{"formula": "TlHf2Te4", "sg": "P-3m1, trigonal", "xc": "r2SCAN+rVV10", "sliding energy barrier [meV/Å²]": 2.96, "barrier height for layer gliding (at the higher-barrier gap where there are two) [meV/Å²]": 2.96}
{"formula": "CaGeCl6", "sg": "P312, trigonal", "xc": "vdW-DF-cx", "sliding energy barrier [meV/Å²]": 0.60, "barrier height for layer gliding (at the higher-barrier gap where there are two) [meV/Å²]": 0.60}
{"formula": "1T-PtSe2", "sg": "P-3m1", "xc": "r2SCAN+rVV10", "sliding energy barrier [meV/Å²]": 4.14, "barrier height for layer gliding (at the higher-barrier gap where there are two) [meV/Å²]": 4.14}
{"formula": "1T-TiS2", "sg": "P-3m1, trigonal", "xc": "rev-vdW-DF2", "sliding energy barrier [meV/Å²]": 4.15, "barrier height for layer gliding (at the higher-barrier gap where there are two) [meV/Å²]": 4.15}
{"formula": "Ti2CCl2", "sg": "R-3m, rhombohedral", "xc": "rev-vdW-DF2", "sliding energy barrier [meV/Å²]": 1.03, "barrier height for layer gliding (at the higher-barrier gap where there are two) [meV/Å²]": 1.03}